crystal, space group, method, energy above hull [meV/atom], cohesive energy [eV/atom], density [g/cm³], formation energy with spin-orbit coupling [eV/atom]
SnAs2, Pbam, r2SCAN+rVV10, 18, 3.25, 5.48, -0.052